{"compound": "In2TeO6", "space_group": "P321", "method": "DFT-r2SCAN", "largest Pockels coefficient [pm/V]": 0.53, "largest n3r [pm/V]": 4.20, "largest n3r over the permittivity along the field [pm/V]": 0.37}
{"compound": "chalcopyrite AgAlSe2", "space_group": "I-42d", "method": "DFT-r2SCAN", "largest Pockels coefficient [pm/V]": 2.64, "largest n3r [pm/V]": 39.7, "largest n3r over the permittivity along the field [pm/V]": 4.69}
{"compound": "PNF2", "space_group": "Cmc21", "method": "r2SCAN and r2SCAN+rVV10", "largest Pockels coefficient [pm/V]": 1.75, "largest n3r [pm/V]": 7.12, "largest n3r over the permittivity along the field [pm/V]": 1.45}
{"compound": "SrGa2As2O7", "space_group": "No. 155", "method": "DFT-r2SCAN", "largest Pockels coefficient [pm/V]": 1.87, "largest n3r [pm/V]": 10.7, "largest n3r over the permittivity along the field [pm/V]": 0.94}
{"compound": "ZnInAlTeSe3", "space_group": "No. 1", "method": "r2SCAN and r2SCAN+rVV10", "largest Pockels coefficient [pm/V]": 5.95, "largest n3r [pm/V]": 110, "largest n3r over the permittivity along the field [pm/V]": 10.7}
{"compound": "LaBiO3", "space_group": "C2/c", "method": "DFT-r2SCAN", "largest Pockels coefficient [pm/V]": 0.00, "largest n3r [pm/V]": 0.00, "largest n3r over the permittivity along the field [pm/V]": 0.00}
{"compound": "NaCaIrH6", "space_group": "No. 216", "method": "DFT-r2SCAN", "largest Pockels coefficient [pm/V]": 3.80, "largest n3r [pm/V]": 26.6, "largest n3r over the permittivity along the field [pm/V]": 3.26, "refractive index": 1.913}
{"compound": "ZnInGaTe3S", "space_group": "No. 1", "method": "r2SCAN and r2SCAN+rVV10", "largest Pockels coefficient [pm/V]": 6.52, "largest n3r [pm/V]": 158, "largest n3r over the permittivity along the field [pm/V]": 13.8}
{"compound": "Zn4TeSe3", "space_group": "No. 160", "method": "r2SCAN and r2SCAN+rVV10", "largest Pockels coefficient [pm/V]": 3.06, "largest n3r [pm/V]": 54.5, "largest n3r over the permittivity along the field [pm/V]": 5.65}
{"compound": "Ba4Ta2WO12", "space_group": "No. 160", "method": "DFT-r2SCAN", "largest Pockels coefficient [pm/V]": 5.68, "largest n3r [pm/V]": 53.0, "largest n3r over the permittivity along the field [pm/V]": 0.98}
{"compound": "SbO2F", "space_group": "No. 9", "method": "DFT-r2SCAN", "largest Pockels coefficient [pm/V]": 3.22, "largest n3r [pm/V]": 24.7, "largest n3r over the permittivity along the field [pm/V]": 2.77}
{"compound": "cubic AlAs", "experiment": "refractive index = 3.178 (zincblende, 300 K)", "method": "DFT-r2SCAN", "largest Pockels coefficient [pm/V]": 1.11, "largest n3r [pm/V]": 26.0, "largest n3r over the permittivity along the field [pm/V]": 2.55, "refractive index": 2.865}